Computed values

* ν-dysprosium orthoborate (#2): derived from the study of a defect (r²SCAN, against HSE06's band edges), and from the study of self-trapping (r²SCAN, with the carrier's self-interaction removed) cost of replacing a hole by a proton -1.32 eV